{"formula": "Rh2Nb", "sg": "Cmmm", "xc": "r2SCAN", "C44 [GPa]": 71.5, "C55 [GPa]": 144, "C66 [GPa]": 160}
{"formula": "Ti2Au", "sg": "I4/mmm", "xc": "r2SCAN", "C11 [GPa]": 231, "C12 [GPa]": 73.3, "C13 [GPa]": 134, "C33 [GPa]": 176, "C44 [GPa]": 101, "C66 [GPa]": 48.5}